Fe2CuGe (P4/mmm, #123) by DFT (r2SCAN) (remark: the magnetic order is undecided) -> largest site-resolved magnetic moment 2.74 μB, spontaneous magnetization 1.23 T, magnitude of the spin polarisation of the Fermi-level density of states 7 %, energetic preference for ferromagnetism over the lowest-lying alternative ordering 0.0 meV per magnetic atom
KCeAgSe3 (P21/m) by r²SCAN+rVV10 shifted to the HSE06 gap -> theoretical onset–gap separation (E_onset − E_gap) 0.07 eV, direct absorption onset at α = 10 μm⁻¹ 1.91 eV, 589 nm absorption coefficient due to k-conserving transitions 11 per μm, maximum theoretical PV efficiency for a 0.5-micrometer-thick absorber (direct absorption only) 29.0 %